First-principles data

Q: What does HSE06 give for PbAl2O4 (lead aluminum oxide) [Ama2]?
A: The calculated band gap is 5.27 eV.

Q: What does GW (G0W0@r2SCAN) give for lakargiite (CaZrO3)?
A: The calculated band gap is 6.27 eV.

Q: What does r2SCAN give for Sr8Mn2FeN8 (strontium manganese iron nitride) [C2/m]?
A: The density ρ is 4.52 g/cm³, the energy above the lowest-energy combination of other phases is -1 meV/atom, the cohesive energy of the solid is 4.21 eV/atom and the DOS at EF is 0.20 per eV per atom.

Q: What does PBEsol give for Hf2VN3 (hafnium vanadium nitride) [P-3m1] (remark: doubtful)?
A: The compression modulus is 292 GPa.

Q: What does PBEsol give for La2O2Se [P-3m1] (+0.75% uniaxial strain along [0001])?
A: The directional harmonic mean hole mass ⟨1/mh*⟩⁻¹ is 0.926 m₀, the energy relative to the unstrained structure is 0.412 meV/atom and the uniaxial stress σ (positive in tension) is 0.958 GPa.

Task: estimate the r2SCAN result for Ge1 Si2 Sn1 [Fmm2] (-1% uniaxial deformation along [010]).
Answer: unit-cell parameter a 4.056 angstrom, lattice parameter b 9.610 angstrom, length of lattice vector c 10.37 angstrom, density ρ 4.067 g/cm³, nearest-neighbor distance averaged over all atoms 2.445 angstrom and shortest Si–neighbor distance in the first coordination shell 2.384 angstrom

Q: What does r2SCAN give for B2 O4 Zn1 [R-3]?
A: The density ρ is 4.25 g/cm³, the energy above the lowest-energy combination of other phases is 85 meV/atom and the cohesive energy of the solid is 5.87 eV/atom.
When B2 O4 Zn1 (phase not stated) is measured, the density is 4.2 g/cm³ (single crystal).

Task: estimate the r2SCAN+rVV10 result for K3BiO4 [Pmn21].
Answer: magnetic moment 0.00 μ_B/atom

Task: estimate the PBEsol result for intermetallic Au2Al3Ga [Pn-3m].
Answer: compression modulus 111 GPa

Task: estimate the HSE06 result for In2IBr [Fm-3m].
Answer: calculated band gap 1.23 eV

Task: estimate the r2SCAN result for Mn3Ga2O8 (manganese gallium oxide) [C2/m].
Answer: ΔEf -2.05 eV/atom

Q: What does r2SCAN give for intermetallic LiBeBi [F-43m]?
A: The magnetic moment is 0.00 μ_B/atom.

Q: What does PBE give for Pb2 S1 Se1 [P4/mmm] (remark: doubtful: it includes the strain energy of another functional's geometry)?
A: The PbSe–PbS mixing energy (Fm-3m endmembers as reference) is 11.95 meV/atom.

Task: estimate the r2SCAN+U result for Sr5Ni3O12 (strontium nickel oxide) [P-1].
Answer: density ρ 5.09 g/cm³ and energy above the lowest-energy combination of other phases 113 meV/atom

Task: estimate the r2SCAN result for intermetallic Ta2MoOs [Fm-3m].
Answer: magnetic moment 0.00 μ_B/atom

Q: What does r2SCAN give for Ag1 N2 P1 [I-42d]?
A: The density ρ is 6.28 g/cm³, the energy above the lowest-energy combination of other phases is 114 meV/atom and the cohesive energy of the solid is 4.13 eV/atom.